Simulation summary

r2SCAN meta-GGA run on LaCuGa3 [I4mm] finished: elastic constant C11 = 146 GPa, elastic constant C12 = 41.9 GPa, elastic constant C13 = 68.0 GPa, elastic constant C33 = 133 GPa, elastic constant C44 = 61.5 GPa, elastic constant C66 = 53.6 GPa